Calculated properties

| Crystal | Space group | System | Functional | Remark | Result | experiment |
|---|---|---|---|---|---|---|
| Nb7W | I4/mmm | - | r²SCAN | - | Drude plasma frequency 7.64 eV; r.m.s. Fermi speed 5.78 ×10⁵ m/s; resistivity–mean free path product (ρλ) 5.21 ×10⁻¹⁶ Ω m²; lowest plasma frequency ωp 6.94 eV; max. plasma freq. 7.97 eV; product of bulk resistivity and mean free path (ρ0λ) along the optimal axis 4.72 ×10⁻¹⁶ Ω m² | - |
| Cd3BeS4 | I-42m, no. 121 | - | r²SCAN | - | ordinary refractive index 2.337; nc 2.317 | - |
| Ca2Au2In | Immm, no. 71 | - | r²SCAN | - | density of states at the Fermi level 0.48 per eV per atom | - |
| CaBi2Ta2O9 | Cmc21, no. 36 | - | HSEsol | - | calculated energy gap 4.13 eV | - |
| WMo3 | Fm-3m, no. 225 | under an applied pressure of 5 GPa | vdW-DF2 | - | volume per atom 16.5 A^3/atom | - |
| LiBa3TaO6 | R-3c | - | r²SCAN | - | bulk modulus K 93 GPa | - |
| CaTaN2 | R-3m | - | r²SCAN | metallic, and in good metals electrons carry most of the heat | electronic thermal conductivity from the Wiedemann–Franz law at room temperature 12 W/mK; bulk modulus divided by modulus of rigidity 1.36; P-wave velocity VP 7.03 km/s; shear sound velocity 4.29 km/s; average sound velocity 4.74 km/s; T_Debye 616 K; lower limit of lattice thermal conductivity 1.7 W/mK | - |
| AgBiS2 | R-3m | - | r²SCAN | - | E_above_hull 10 meV per atom; atomization energy per atom 3.08 eV atom⁻¹; density ρ 7.11 g/cm3; energy of formation including the spin-orbit interaction -0.232 eV atom⁻¹ | AgBiS2 (matildite, P-3m1): density 6.9 g/cm³ (specific gravity of mineral); AgBiS2 (phase not stated): formation enthalpy -118.6 kJ/mol, or -0.3073 eV/atom (298 K, EMF) |
| Sr6AsP2At3 | C2/m, no. 12 | ordering with C2/m symmetry, 33% of pairs unlike | GGA-PBEsol | - | energy per atom referenced to the C2/m-ordered phase with 67% unlike pairs 0.352 meV per atom | - |
| InGa2AlS6 | C2/c, no. 15 | - | r²SCAN shifted to the HSE06 gap | - | index of refraction at 589 nm for light polarized 27° from the c-axis 2.60; refractive index nb at 589 nm 2.66; RI at 589 nm (vibration direction 39° from a) 2.73 | - |
| Ca(N3)2 | Fddd, no. 70 | - | r²SCAN | - | volume per atom 13.2 A^3/atom | - |
| Al2SiTe | I-42d, no. 122 | - | AMSET without the carriers' screening of phonons (r²SCAN's bands fitted to HSE06's, with spin-orbit coupling) | - | fraction of electron scattering due to polar phonons in the pure crystal at 600 K 88 %; AMSET n-type PF_best/PF_worst at 600 K and the optimal doping for the best axis 2.1; n-type PF_max at 600 K (AMSET, best axis) 34.4 μW/(cm K²); n-type electrical conductivity from AMSET at a carrier density of 10¹⁹ cm⁻³ and T = 600 K 91 S/cm; μn from AMSET at 600 K and 10¹⁹ electrons/cm³ 57 cm2/V·s | - |
| CaGe | Cmcm, no. 63 | - | r²SCAN | without LO-TO splitting | highest optical phonon frequency at Γ 219 cm^-1 | - |
| LaNiZnN | P4/nmm | - | r²SCAN | - | single-crystal elastic constant C11 176 GPa; single-crystal elastic constant C12 71.1 GPa; single-crystal elastic constant C13 94.0 GPa; single-crystal elastic constant C33 204 GPa; single-crystal elastic constant C44 48.9 GPa; single-crystal elastic constant C66 44.1 GPa | - |
| CuZnP2O7 | P-1, no. 2 | - | r²SCAN | - | formation energy per atom -2.00 eV atom⁻¹ | - |
| BaAuAlGe2 | I4mm | - | r²SCAN | - | Fermi-level DOS including spin-orbit effects 0.31 per eV per atom | - |
| Ba2GeSb4S10 | P42/mbc, no. 135 | - | r²SCAN+rVV10 and r²SCAN | - | Frohlich constant for electrons 1.47; polaron binding energy E_pol (electron) 38 meV; polaron effective mass m*p (electron) 0.55 m_0; Fröhlich coupling constant α for holes 2.12; hole polaron binding energy 56 meV; polaron mass for holes 1.4 m_0 | - |
| a-Ti0.84Si0.09Nb0.07O2.04 | - | - | r²SCAN with HSE06's shift | a learned potential made the glass | calculated Tauc band gap 3.957 eV; n (λ = 633 nm) 2.348 | - |
| BaPtAuBi2 | P21/m, no. 11 | - | r²SCAN+rVV10 | - | imaginary part of the interband dielectric function at 0.5 eV 61; imaginary part of the interband dielectric function at 0.75 eV 48; imaginary part of the interband dielectric function at 1 eV 25; imaginary part of the interband dielectric function at 1.25 eV 18; imaginary part of the interband dielectric function at 1.5 eV 21; imaginary part of the interband dielectric function at 2 eV 15 | - |
| TbN | Fm-3m | at 600 K | r²SCAN | - | third- to second-order force ratio F3/F2 in percent at classical thermal displacements 17; four-phonon share of heat-carrying phonon scattering in per cent 23; coherence contribution to lattice thermal conductivity in percent 3 | - |
| MgMn4Si8O22 | P1, no. 1 | - | r²SCAN+U | - | bulk modulus divided by modulus of rigidity 1.73; P-wave velocity VP 6.40 km/s; shear sound velocity 3.66 km/s; average sound velocity 4.06 km/s; T_Debye 529 K; lower limit of lattice thermal conductivity 1.5 W/mK | - |
| Cu2In2O5 | Pna21, no. 33 | - | HSE | - | maximum magnitude of the atomic-sphere moment μ(Cu) 0.72 μ_B; maximum magnitude of the atomic-sphere moment μ(O) 0.14 μ_B | - |
| HgAs2O6 | P-31m | - | r²SCAN | - | bulk modulus K 146 GPa | - |
| Pr4SmN5 | I4, no. 79 | - | r²SCAN | 4f levels left out | E_above_hull 5 meV per atom; density ρ 7.46 g/cm3 | - |
| MgNi2Si | P63/mmc, no. 194 | - | r²SCAN | - | density of states at the Fermi level 0.54 per eV per atom | - |
| Ag2HgSiSe2S2 | Fmm2, no. 42 | electrons as charge carriers | r²SCAN + SOC | The undoped crystal's own electrons and holes change the coefficient by 10 μV/K or more up to 10¹⁸ per cm³ at 600 K and up to 10¹⁹ at 900 K, and the second set's often at heavier doping and lower temperature too. Those values hang on the gap, and on giving electrons and holes the same relaxation time. r2SCAN usually makes a gap too narrow. HSE06 gives these bands a gap of 1.08 eV | Seebeck coefficient S at room temperature and doping concentration 1e+18 cm⁻³ -248 μV K⁻¹; Seebeck coefficient S at room temperature and doping concentration 1e+19 cm⁻³ -93 μV K⁻¹; Seebeck coefficient S at room temperature and doping concentration 1e+20 cm⁻³ -29 μV K⁻¹ | - |
| (100)-oriented ZrIn2Ga surface | I4/mmm, no. 139 | slab thickness = 4.1 Å | r²SCAN | - | surface energy 1.31 J m⁻² | - |
| HfNb2Ga4 | I4/mmm, no. 139 | - | r²SCAN | - | unscreened free-electron (Drude) plasma energy 2.73 eV; lowest plasmon energy 16.93 eV; solar energy absorption of an opaque layer 45 %; visible light transmittance of a 10 nm film 26 %; width of the photon-energy range with hyperbolic dispersion 0.00 eV; mean imaginary part of the interband dielectric function from 800 to 2500 nm 40 | - |
| Na3CoH6 | Pnma, no. 62 | - | r²SCAN shifted to the HSE06 gap | - | direct optical absorption onset E_onset at 1 μm⁻¹ 4.68 eV; calculated blueshift of the absorption onset from the bandgap 0.21 eV; direct optical absorption onset E_onset at 10 μm⁻¹ 6.30 eV; coefficient of direct absorption for 589 nm light 0.00 per μm; ideal solar cell efficiency η (thickness L = 0.5 μm, direct absorption) 0.0 % | - |
| Mg3CuAg4 | I4/mmm, no. 139 | - | r²SCAN | - | imaginary part of the interband dielectric function at 3 eV 6.2; imaginary part of the interband dielectric function at 5 eV 2.9 | - |
| In6AlAs2Bi5 | Cm, no. 8 | with the lattice vectors of In6AlAs2Sb5 | HSE | - | calculated energy gap 0.00 eV | - |
| HgMg3Se4 | P-43m | - | r²SCAN-L | - | average electron effective mass 0.17 m_0 | - |